DFT results

Calculations on tetragonal Ni-Rh-Cu compound Ni2RhCu (space group P4/mmm, #123) with DFT-r2SCAN yield a unit-cell volume (4 atoms) of 46.80 Å³ and a volume per atom of 11.70 Å³. With DFT-r2SCAN, we obtain for orthorhombic lanthanum yttrium indium germanide LaYInGe (space group Amm2, #38) a volume of the unit cell of 222.8 Å³ and a number of atoms in the cell of 8. Calculations on HfWO4 (space group Pc) with PET-OMat-S (machine-learned potential) yield a unit cell volume of 139.8 Å³, a number of atoms in the cell of 12 and a volume per atom of 11.65 Å³. Calculations on tetragonal ordered W0.5Mo0.5Si2 (space group P4/mmm, #123) with PET-OMat-S (machine-learned potential) yield a volume of the conventional unit cell of 81.75 Å³ and a number of atoms in the cell of 6. Calculations on rhombohedral Cd3Hg2S3Se2 (space group R3m, #160) with DFT-r2SCAN yield a unit cell volume (hexagonal axes) of 809.7 Å³, a number of formula units Z of 3 and a volume per atom of 26.99 Å³. Calculations on Zn2BeO3 (space group Cmc21) with DFT-r2SCAN yield a cell volume V (24 atoms) of 236.2 Å³ and a volume per atom of 9.840 Å³. With PBEsol+D3, we obtain for tetragonal barium strontium aluminum oxide Ba2SrAlO (space group P4/mmm, #123) a cell volume of 147.7 Å³, a number of atoms in the cell of 5 and a volume per atom of 29.53 Å³. Calculations on Sr2PbO4-type Cd2SnO4 with DFT-r2SCAN yield a cell volume (Z = 2) of 177.5 Å³ and a volume per atom of 12.68 Å³. Calculations on Ni2B (space group Fm-3m) with DFT-r2SCAN yield a cell volume V of 111.7 Å³ and a number of formula units Z of 4. Calculations on hexagonal Ti2PSe (space group P-6m2, #187) with DFT-r2SCAN yield a conventional cell volume (4 atoms) of 66.88 Å³ and a volume per atom of 16.72 Å³. With rev-vdW-DF2, we obtain for Ge2Ga2Te5 (space group P-3m1) a unit cell volume of 243.2 Å³ and a number of formula units Z of 1. Calculations on trigonal niobium titanium tungsten carbide Nb2TiWC4 (space group P3m1, #156) with DFT-PBEsol yield a volume of the conventional unit cell of 98.69 Å³ and a number of formula units Z of 1. Calculations on CaB2O4 (space group Pbcn) with DFT-r2SCAN yield a unit-cell volume of 307.4 Å³ and a number of atoms in the cell of 28. With DFT-PBEsol, we obtain for ZnV2O6 (space group C2) a volume of the unit cell of 235.3 Å³ and a number of formula units Z of 2. Calculations on orthorhombic Na-Sn-Bi compound Na2Sn2Bi (space group Cmmm, #65) with r2SCAN+rVV10 yield a volume of the conventional unit cell of 268.6 Å³, a number of formula units Z of 2 and a volume per atom of 26.86 Å³. Calculations on tetragonal strontium iridium germanide SrIrGe3 (space group I4mm, #107) with DFT-r2SCAN yield a conventional cell volume (Z = 2) of 202.7 Å³. Calculations on monoclinic Ca3La3Rh3Pd2Pt (space group C2, #5) with DFT-PBEsol (remark: doubtful: it relaxed to a cell whose proportions differ from the given one's by over 8%) yield a conventional cell volume (Z = 2) of 541.1 Å³ and a volume per atom of 22.55 Å³. With DFT-PBEsol, we obtain for orthorhombic BiAs3Se2Te4 (space group Imm2, #44) a volume of the unit cell (20 atoms) of 519.3 Å³. With PBEsol+D3(BJ), we obtain for tetragonal Hg3SeTe2 (space group I-4m2, #119) a cell volume of 382.6 Å³ and a number of atoms in the cell of 12. With DFT-PBE, we obtain for tetragonal K4AsI (space group I4/mmm, #139) a unit-cell volume (12 atoms) of 548.0 Å³ and a volume per atom of 45.66 Å³. With DFT (LDA), we obtain for Si3C (space group P-4m2) a unit cell volume of 57.32 Å³ and a number of atoms in the cell of 4. Calculations on rhombohedral mercury zinc selenide Hg4ZnSe5 (space group R3m, #160) with DFT-PBEsol yield a unit-cell volume (hexagonal axes) of 829.3 Å³ and a number of formula units Z of 3. With DFT-r2SCAN, we obtain for Co2CuAl2 (space group Cm) (remark: doubtful) a cell volume V of 123.5 Å³ and a number of atoms in the cell of 10. With r2SCAN+rVV10, we obtain for tetragonal Ru-Ga compound Ru8Ga (space group I4/mmm, #139) a unit cell volume of 244.2 Å³ and a number of atoms in the cell of 18.